DFT results

Compound  Symmetry  Functional  Density [g/cm³]  Cohesive energy [eV/atom]  States at Fermi level [per eV per atom]
monoclinic Br4Tc  No. 10  r2SCAN+rVV10  5.00  3.03  0.245